When orthorhombic RuSi2 (space group Cmce, No. 64) is calculated with r²SCAN, on the structure from r²SCAN, of the electrons alone, at long wavelengths, the refractive index n (r2SCAN) is 4.229 and the birefringence Δn (r2SCAN) is 0.132.